{"formula": "CaBiSe2F", "sg": "P4/nmm", "xc": "rev-vdW-DF2", "unit-cell volume [Å³]": 238.6, "number of formula units Z": 2}
{"formula": "Cu2GeSe2Te", "sg": "Imm2", "xc": "r2SCAN meta-GGA", "unit-cell volume [Å³]": 278.2, "number of formula units Z": 2}
{"formula": "LiBiSCl2", "sg": "Cmcm", "xc": "r2SCAN meta-GGA", "unit-cell volume (20 atoms) [Å³]": 446.6}
{"formula": "Sr3O2(AsO4)", "sg": "Cmc21", "xc": "r2SCAN meta-GGA", "volume of the conventional unit cell [Å³]": 667.6, "number of formula units Z": 4, "volume per atom [Å³]": 16.69}
{"formula": "Lu2SSe2", "sg": "Immm", "xc": "PET-OMat-S (machine-learned potential)", "volume of the unit cell [Å³]": 262.3, "number of atoms in the cell": 10}
{"formula": "Ti3NiB3", "sg": "Cmcm", "xc": "r2SCAN meta-GGA", "cell volume V [Å³]": 294.0, "number of formula units Z": 4, "volume per atom [Å³]": 10.50}
{"formula": "Mg4Rh3", "sg": "I4/mmm", "xc": "r2SCAN meta-GGA", "unit-cell volume [Å³]": 219.1, "number of formula units Z": 2, "volume per atom [Å³]": 15.65}
{"formula": "Li6Br2I3Cl", "sg": "P1", "xc": "DFT (PBEsol)", "volume of the unit cell [Å³]": 325.2, "number of atoms in the cell": 12, "volume per atom [Å³]": 27.10}
{"formula": "Ba3SrO4", "sg": "Amm2", "xc": "MACE-MPA-0 (machine-learned potential)", "unit cell volume [Å³]": 437.2, "number of formula units Z": 2}
{"formula": "Ba3SnO5", "sg": "I4/mcm", "xc": "r2SCAN meta-GGA", "conventional cell volume [Å³]": 664.4, "number of atoms in the cell": 36, "volume per atom [Å³]": 18.46}
{"formula": "SrCaMgPAs", "sg": "Cmc21", "xc": "r2SCAN meta-GGA", "unit cell volume [Å³]": 519.3, "number of formula units Z": 4, "volume per atom [Å³]": 25.97}
{"formula": "HfZrSnTe6", "sg": "P3m1", "xc": "r2SCAN+D3(BJ)", "unit-cell volume [Å³]": 284.0, "number of atoms in the cell": 9}
{"formula": "In2Al5P6As", "sg": "R3m", "xc": "PET-MAD-S 1.6+D3(BJ) (machine-learned potential)", "cell volume (hexagonal axes) [Å³]": 922.8, "number of formula units Z": 3}
{"formula": "Pd3Sn7Sb2", "sg": "P3m1", "xc": "DFT (PBE)", "unit cell volume (12 atoms) [Å³]": 302.6}
{"formula": "Hf2TiVN4", "sg": "P4mm", "xc": "r2SCAN meta-GGA", "cell volume V [Å³]": 84.19, "number of formula units Z": 1}
{"formula": "Sr3Fe2IrO9", "sg": "P-3m1", "xc": "r2SCAN+U", "unit cell volume (15 atoms) [Å³]": 184.0}